Calculated properties

We ran GFN1-xTB (tight binding) on B2AsP in No. 115 and found that its cell volume is 50.13 Å³ and its number of atoms in the cell is 4.
We ran r²SCAN+rVV10 on SrPb4SeS4 in No. 87 and found that its cell volume (20 atoms) is 540.6 Å³.